Simulation summary

Crystal  Symmetry  Theory  Result
Pt3O4  Pm-3n  DFT-r2SCAN  mean phonon frequency 363 cm-1; Debye temperature of the mean phonon frequency 697 K; widest phonon gap 340 cm-1; zero point energy 67.5 meV/atom; isochoric specific heat at 298 K 0.201 J/(g K)
tetragonal Mg6NiCrO8 (magnesium nickel chromium oxide)  P4/mmm, tetragonal  r²SCAN+U  electron density of states mass 2.9 m_e; effective density of conduction states at 300 K 1.3e+20 per cm³; distance to the next conduction band of its spin 0.28 eV; hole mass 1.2 m_e; hole density of states mass 3.6 m_e; effective density of valence states at 300 K 1.7e+20 per cm³